Ca2In (Pnma) by r2SCAN → width of hyperbolic range 0.00 eV, mean interband ε2 from 800 to 2500 nm 30
Zr2CBi2 (R-3m) by r2SCAN+rVV10 → width of hyperbolic range 0.46 eV, mean interband ε2 from 800 to 2500 nm 19
Nb3Ni2Pt3 (Immm) by r2SCAN → width of hyperbolic range 0.00 eV, mean interband ε2 from 800 to 2500 nm 49
NiPtCuGa (Pmmm) by r2SCAN → width of hyperbolic range 0.00 eV, mean interband ε2 from 800 to 2500 nm 55
Mg2GaBi (P4/mmm) by r2SCAN → width of hyperbolic range 0.00 eV, mean interband ε2 from 800 to 2500 nm 44
LaMgInSn (Pmmm) by r2SCAN → width of hyperbolic range 0.00 eV, mean interband ε2 from 800 to 2500 nm 33